Computed values

formula, space group, functional, result
Tb5DyN6, C2/m, r2SCAN, volume of the unit cell 357.1 Å³; number of formula units Z 2
InSeBr, P21/c, r2SCAN+rVV10, volume of the unit cell (12 atoms) 340.9 Å³; volume per atom 28.41 Å³
LiBiS2, Fd-3m, PBE, volume of the unit cell 1398 Å³; number of formula units Z 16
ScPtPd2, P4/mmm, HSE06, volume of the unit cell 62.93 Å³; number of formula units Z 1
In2Ga2SeTe3, R3m, r2SCAN, volume of the unit cell (hexagonal axes) 644.1 Å³; number of atoms in the cell 24; volume per atom 26.84 Å³
MgHfTa2O6, P1, PBE, volume of the unit cell 117.0 Å³; number of atoms in the cell 10
CaCr7O12, Im-3, PBE+U, volume of the unit cell 417.2 Å³; number of atoms in the cell 40
Nb2Co3Al3, P4mm, r2SCAN, volume of the unit cell (Z = 1) 109.0 Å³
KB3O5, P2_1/c, "MACE-MPA-0 (a learned potential that was trained on PBE), at its own relaxed structure and not DFT's", volume of the unit cell 1374 Å³; number of atoms in the cell 108
HgCdSeTe, Pmm2, Stillinger-Weber (force field), volume of the unit cell 123.1 Å³; number of formula units Z 1
Bi4AsO4Br, C2/m, MACE-MPA-0 (machine-learned potential), volume of the unit cell (20 atoms) 400.2 Å³
TbTiTaN4, Pnma, r2SCAN, volume of the unit cell (Z = 4) 345.0 Å³
V8Ru4Pd3, I4/mmm, r2SCAN, volume of the unit cell 416.4 Å³; number of atoms in the cell 30
Zr5Se8, R-3m, r2SCAN, volume of the unit cell (hexagonal axes) 934.2 Å³; number of formula units Z 3
Cu2Sb, P4/nmm, HSEsol, volume of the unit cell 95.04 Å³; number of atoms in the cell 6
CsNaPb2Br6, P4/mmm, PBE, volume of the unit cell (10 atoms) 432.7 Å³
RbAuCl4, C2/c, PBE+D3, volume of the unit cell (24 atoms) 699.6 Å³
K2Ni(CN)4, P2_1/c, r2SCANh, volume of the unit cell 428.3 Å³; number of atoms in the cell 22
InGa2P2Sb, Imm2, r2SCAN, volume of the unit cell (Z = 2) 296.3 Å³
Hf3S2, I4/mmm, rVV10, volume of the unit cell 193.1 Å³; number of atoms in the cell 10
Ag2AlGaSTe3, P1, r2SCAN, volume of the unit cell 224.5 Å³; number of atoms in the cell 8; volume per atom 28.06 Å³
LaBrCl, I4mm, r2SCAN+rVV10, volume of the unit cell (Z = 2) 161.6 Å³
Be3Mn, Pm-3m, PBEsol, volume of the unit cell 33.55 Å³; number of formula units Z 1
FeCoAl2, Pmc2_1, PBE, volume of the unit cell (8 atoms) 99.93 Å³